We ran DFT (r2SCAN) on Hf2 N1 Zn1 [P6₃/mmc] and found that its total spin moment per formula unit is 0.00 μB.
When Au1 Br32 Cl16 Sr16 Tl15 [Cmm2] is calculated with r²SCAN+rVV10, the total spin moment per formula unit is 0.00 μB.
When B2 Be1 O4 [I4̄] is calculated with DFT (r2SCAN), the total spin moment per formula unit is 0.00 μB.
We ran r²SCAN+rVV10 on MgVI4 [R-3m] (remark: the magnetic order is undecided) and found that its total spin moment per formula unit is 3.0 μB.
When Ga1 La2 Ni4 Si3 [P4mm] is calculated with DFT (r2SCAN), the total spin moment per formula unit is 0.00 μB.
We ran mBEEF on Br3 Cs1 Ni1 [P6₃/mmc] (remark: other calculations of this phase find no net moment) and found that its total spin moment per formula unit is 2.0 μB.
We ran r²SCAN+rVV10 on Al2 Ba3 H2 Si2 [R3̄m] and found that its total spin moment per formula unit is 0.00 μB.
We ran MS0 on Ag1 Al4 Co2 [R3̄m] (remark: another spin order may be lower) and found that its total spin moment per formula unit is 1.71 μB.
We ran DFT (r2SCAN) on Cu1 K1 O2 Pd1 [Imma] and found that its total spin moment per formula unit is 0.00 μB.
When Cr2Ga2Se5 [P-3m1] is calculated with BEEF-vdW (remark: another spin order may be lower), the total spin moment per formula unit is 7.88 μB.
We ran B3LYP on Al1 Cu16 Ge7 Pr1 S32 Zn7 [P1] (remark: 4f moments left out) and found that its total spin moment per formula unit is 0.00 μB.
We ran hybrid DFT (HSE06) on Al2 La1 O6 Y1 [R32] and found that its total spin moment per formula unit is 0.00 μB.
We ran DFT (r2SCAN) on π-ErBO₃ (remark: 4f moments left out) and found that its total spin moment per formula unit is 0.00 μB.
When Ba2MnPt4Ga3 [P-4m2] is calculated with DFT (r2SCAN), the total spin moment per formula unit is 0.00 μB.
When Mg1 Mn1 Sb2 Sr1 [C2] is calculated with DFT (r2SCAN), the total spin moment per formula unit is 0.00 μB.
When Be3 Te5 [P4₂/nnm] is calculated with r²SCAN+rVV10, the total spin moment per formula unit is 0.00 μB.
When Ca2 I6 Mn1 [R3̄] is calculated with r²SCAN+rVV10, the total spin moment per formula unit is 0.00 μB.
We ran hybrid DFT (HSE06) on Ag3 P1 S4 [I4̄2m] and found that its total spin moment per formula unit is 0.00 μB.
We ran DFT (r2SCAN) on Al1 Nb1 Ta6 [Pm3̄] and found that its total spin moment per formula unit is 0.00 μB.
We ran mTASK on Mo1 Pt2 Se6 [C2/m] (remark: another spin order may be lower) and found that its total spin moment per formula unit is 2.21 μB.
We ran DFT (r2SCAN) on MgZr2Cu2 [P4/mbm] and found that its total spin moment per formula unit is 0.00 μB.
We ran MGGAC on S6 Ti1 V1 Zr1 [P3m1] (remark: another spin order may be lower) and found that its total spin moment per formula unit is 1.00 μB.
We ran revPBE+D3 on Er1 Fe1 O3 [Pnma] (remark: in its own antiferromagnetic order; 4f moments left out) and found that its total spin moment per formula unit is 0.00 μB.
We ran LAK on Ba2 Co1 Mo1 O6 [Fm3̄m] (remark: other calculations of this phase find no net moment) and found that its total spin moment per formula unit is 3.0 μB.
We ran r²SCAN+rVV10 on C1 N1 Na1 S1 [Pnma] and found that its total spin moment per formula unit is 0.00 μB.
When Mg1 Mn1 Mo2 N4 [P3̄m1] is calculated with DFT (r2SCAN) (remark: another spin order may be lower), the total spin moment per formula unit is 3.09 μB.
When Cs1 I3 Mn1 [P6₃/mmc] is calculated with r²SCAN+U+rVV10, the total spin moment per formula unit is 0.00 μB.
When SrOs2O7 [I4/mmm] is calculated with DFT (r2SCAN), the total spin moment per formula unit is 0.00 μB.
We ran r²SCAN+rVV10 on Sc2In2S [R-3m] and found that its total spin moment per formula unit is 0.00 μB.
When Li7 O6 Ta1 [R3] is calculated with hybrid DFT (HSE06), the total spin moment per formula unit is 0.00 μB.
When Co1 Ni2 Ta1 [I4/mmm] is calculated with DFT (r2SCAN), the total spin moment per formula unit is 0.00 μB.
When Au1 Hg1 I1 Te1 [Pbcm] is calculated with r²SCAN+rVV10, the total spin moment per formula unit is 0.00 μB.